Ga2SnSe4 (011) surface in Cccm, no. 66, terminated by 2 Se, with Ga beneath, from the bulk band edges by HSE06 hybrid DFT => surface EA 4.11 eV
Na3Bi2VSe6 in C2/m, no. 12 by r2SCAN+rVV10 shifted to the HSE06 gap => calculated onset–gap separation (E_onset − E_gap) 0.06 eV, direct absorption edge (α = 10 μm⁻¹) 1.52 eV, α at 589 nm (direct transitions only) 5.6 per μm, η_max of an ideal 0.5 μm thick solar cell (direct transitions only) 30.7 %
Mg3TiTa3N8 in R-3m, no. 166 by r2SCAN meta-GGA => second-order elastic constant C11 507 GPa, second-order elastic constant C12 115 GPa, second-order elastic constant C13 75.4 GPa, second-order elastic constant C33 336 GPa, second-order elastic constant C44 102 GPa, second-order elastic constant C14 11.1 GPa
YTaGa in P4/nmm by r2SCAN meta-GGA => absorptive part of the interband relative permittivity at 0.5 eV 30, absorptive part of the interband relative permittivity at 0.75 eV 27, absorptive part of the interband relative permittivity at 1 eV 24, absorptive part of the interband relative permittivity at 1.25 eV 24, absorptive part of the interband relative permittivity at 1.5 eV 30, absorptive part of the interband relative permittivity at 2 eV 18
BiPaS4 in C2/m, no. 12 by r2SCAN+rVV10 => hole effective mass m_h* at 15° from [001] 0.44 m0, hole effective mass along the b axis 0.70 m0, hole effective mass at 15 degrees from the direction perpendicular to the bc plane 2.0 m0
Ni2Te in Cmcm by r2SCAN+rVV10 => interlayer sliding barrier 8.92 meV Å⁻², energy barrier for interlayer sliding at the more resistant gap if two exist 8.92 meV Å⁻²
Ti2AlC(0001)/hexagonal La(0001) junction by r2SCAN+rVV10 => work of separation 2.67 J/m2, minimum interfacial distance 2.99 angstrom, contact potential difference V_CPD 1.40 eV
ScTeSe (010) surface in Cmcm, no. 63, 21.7 Å slab by r2SCAN+rVV10 => surface energy γ 0.67 J/m2
Zr2Pd4Au3 in C2/m, no. 12 by r2SCAN meta-GGA => second-order elastic constant C46 -0.9 GPa
Cd2ZrSnO6 in R3, no. 146 by r2SCAN shifted to the HSE06 gap => n(E ⊥ c) at 589 nm 2.10, real part of the refractive index for E ∥ c at 589 nm 2.05
K2Co(CO3)2·4H2O in P21/c, no. 14, T = 300 K by r2SCAN+U+rVV10 => median speed of heat-carrying phonons 1.9 km s⁻¹
triniobium aluminide in P4/mmm, no. 123, +1.5% [110]/[001] shear strain by GGA-PBEsol => N(E) within ~0.2 eV of E_F 0.673 states/eV per atom, energy difference ΔE with respect to the unstrained lattice 0.667 meV atom⁻¹, shear stress 0.856 GPa
HgAl2Te4 in I-4, no. 82, holes by HSE06 with spin–orbit coupling => largest ratio of power factor to scattering time at 300 K 7.2 ×10¹⁰ W/(m K² s), largest ratio of power factor to scattering time at 600 K 24 ×10¹⁰ W/(m K² s), largest ratio of power factor to scattering time at 900 K 40 ×10¹⁰ W/(m K² s)
Ga2Al2NP3 in P3m1 by PBEsol+D3 (remark: doubtful: it includes the strain energy of another functional's geometry) => formation energy -0.42 eV/atom
NaMg2IO6 in Pnnm, no. 58 by r2SCAN meta-GGA => calculated direct gap E_g^dir 3.31 eV, calculated band gap with SOC 3.32 eV
titanium disulphide in P63mc, no. 186, ε_biax = +1.6% in the (0001) plane by r2SCAN+D3(BJ) => lowest zone-center optical phonon frequency (negative if imaginary) 29.34 cm-1
RbKAgF6 in Cm, no. 8 by r2SCAN meta-GGA => per-atom electron population of the occupied F(2p) states 5.6, barycentre of the filled part of the F 2p band referenced to the valence band edge E_v -2.35 eV
Lu2O in P-3m1, no. 164 by SCAN+rVV10 => N(E) within ~0.2 eV of E_F 0.931 states/eV per atom, mean Fermi velocity ⟨v_F⟩ 3.181 10⁵ m/s
T′-lanthanum copper oxide (103) surface by r2SCAN+U+rVV10 (remark: may be polar) => surface energy γ 1.28 J/m2
ZrMoW4 in F-43m, no. 216 by HISS => N(E) within ~0.2 eV of E_F 0.549 states/eV per atom
Gd2W4O15 in P-1 by r2SCAN meta-GGA => second-order elastic constant C24 -1.7 GPa, second-order elastic constant C25 2.1 GPa, second-order elastic constant C26 7.0 GPa, second-order elastic constant C34 5.8 GPa, second-order elastic constant C35 -0.1 GPa, second-order elastic constant C36 -4.2 GPa
Au2F in C2, no. 5 by r2SCAN meta-GGA => unscreened plasma energy of the conduction electrons 5.20 eV, smallest principal Drude plasma energy ħω_p 2.55 eV, threshold photon energy ħω_ib for interband absorption 0.47 eV, solar absorptance of an opaque sample 50 %, spectral width of the hyperbolic regime 0.97 eV
iron diiodide in C2/m, no. 12 by r2SCAN+U+rVV10 => NN Fe–I separation 2.81 angstrom
Zr5In2Ge2 in Cmce, no. 64 by r2SCAN meta-GGA => density of states at the Fermi level 0.54 per eV per atom
Cr3C2 in Pnma by r2SCAN with spin–orbit coupling => magnetic anisotropy energy density 0.20 MJ/m³, magnetic anisotropy energy (MAE) 0.019 meV per magnetic atom
Ga4Al in P4/mmm, no. 123 by r2SCAN meta-GGA (remark: metallic, and in good metals electrons carry most of the heat) => Pugh's ratio B/G 7.78, longitudinal sound velocity 3.64 km s⁻¹, speed of sound (transverse waves) 1.21 km s⁻¹, mean sound speed 1.37 km s⁻¹, θ_D 153 K, amorphous limit of the lattice thermal conductivity 0.47 W/(m K)
B1 baria by TASK => calculated TASK band gap indirectness (E_dir − E_g) 0.00 eV
sulvanite copper niobium sulfide, native niobium interstitial by r2SCAN with HSE06 band edges => (-1/0) thermodynamic transition level above the valence band edge 2.39 eV, (-1/0) thermodynamic transition level below the conduction band edge 0.24 eV
TiMnB4 in P6/mmm, no. 191 by r2SCAN meta-GGA => volume per atom 8.2 Å³ per atom
LaRu4P3 in P4/mmm, no. 123 by r2SCAN meta-GGA => ρ × λ (worst axis) 15.6 ×10⁻¹⁶ Ω m²
KAc2NbO6 in C2/m, no. 12 by r2SCAN meta-GGA => hole effective mass along the b axis 2.9 m0, effective mass of holes at 3° to the a-axis 5.5 m0, hole effective mass at 3 degrees from the direction perpendicular to the ab plane 38 m0
ZrPt2S2Se4 in Cm, no. 8, sheet, 2 ML by r2SCAN+D3(BJ) (remark: doubtful) => surface EA 4.95 eV